We ran r2SCAN+U on Cr2O13P4 (P2_1/c) (at 300 K) and found that its lattice thermal conductivity is 2.8 W m⁻¹ K⁻¹, its lattice thermal conductivity κ_l in the absence of isotopic disorder is 2.8 W m⁻¹ K⁻¹, its lattice thermal conductivity at a grain size of 100 nm is 2.3 W m⁻¹ K⁻¹, its lattice contribution to the thermal diffusivity is 1.3 mm²/s, its isochoric heat capacity Cv is 2.15 MJ/(m³ K) and its mode-heat-capacity-weighted average anharmonic linewidth as a percentage of frequency is 1.7.

We ran r2SCAN with HSE06 band edges on a F-on-O substitution (F_O) in Ruddlesden-Popper Ba2O4Sn (I4/mmm) (site 4e at 0 0 0.16, in the growth that favours it most) and found that its defect formation energy ΔH_D,q (q = +1, E_F = E_V) is -2.28 eV and its defect formation energy ΔH_D,q (q = -1, E_F = E_V) is 5.64 eV.

We ran r2SCAN+rVV10 on Ga2AsP (001) [P-4m2] [zincblende (100)] with a La2BiO2 (101) [I4/mmm] overlayer (remark: this method failed a lab check: work of separation) and found that its work of interfacial separation is 0.991 J m⁻².

We ran PET-OMat-S (machine-learned potential) on Li8Pt (I4/mmm) and found that its C44 is 13.05 GPa, its ν_VRH is 0.300, its polycrystalline longitudinal elastic wave velocity v_l is 3.516 km/s, its transverse acoustic velocity v_T in polycrystalline form is 1.880 km/s and its Debye temperature Θ_D from the average sound velocity is 243.3 K.

When La4O9Zn3 (Pnma) is calculated with r²SCAN, the elastic stiffness C44 is 53.9 GPa, the elastic stiffness C55 is 58.7 GPa and the elastic stiffness C66 is 49.5 GPa.

We ran r2SCAN+U on CsGdFeO3 (P21/m) and found that its energy above the convex hull is 163 meV per atom and its density ρ is 5.78 g/cm³.

We ran r²SCAN on the Os3PtSb12Sr(02-21) surface (R-3) and found that its surface formation energy is 0.98 J m⁻².

We ran r2SCAN+rVV10 on ILaN (C2/m) and found that its E_exfol is 14.4 meV/Å², its E_exf is 36 meV per atom and its exfoliation energy for a more favorable stacking order is 14.7 meV/Å².